crystal  space group  method  result
rhombohedral Sb<sub>2</sub>SiTe<sub>4</sub>  R-3m, rhombohedral  r²SCAN+rVV10  layer electron affinity 4.13 eV; layer thickness between outermost nuclei 10.75 Å; layer strain when freed -0.3 %; layer spacing in the crystal 13.76 Å; shortest contact between layers 3.89 Å
orthorhombic PdTe<sub>2</sub>  Cmc2<sub>1</sub>, orthorhombic  r²SCAN+rVV10  layer electron affinity 4.49 eV; layer thickness between outermost nuclei 2.80 Å; layer spacing in the crystal 5.51 Å; shortest contact between layers 3.57 Å
Mn2RhO6  P-31m  r²SCAN+U+rVV10  layer electron affinity 7.48 eV; layer net moment 5 μB per formula unit; layer thickness between outermost nuclei 1.92 Å; layer strain when freed 0.0 %; layer spacing in the crystal 4.37 Å; shortest contact between layers 2.91 Å
rhombohedral BiI<sub>3</sub>  R-3, rhombohedral  r²SCAN+rVV10  layer electron affinity 3.83 eV; layer thickness between outermost nuclei 3.62 Å; layer strain when freed 0.3 %; layer spacing in the crystal 6.96 Å; shortest contact between layers 4.19 Å